PBEsol predicts that AuAg (P2$_{1}$/m, #11) has a shortest distance from Au to another atom of 2.835 Å.